According to HSE06, the V_P^{×} defect (next to 3 Al and 1 In) in InAlPSb (R3m) (32-atom cell) has a theoretical gap between filled and empty levels of 0.000 eV.
According to SevenNet-0 (machine-learned potential), Ba3B2Hf3O12 (P-62m) has a bulk modulus of 134 GPa.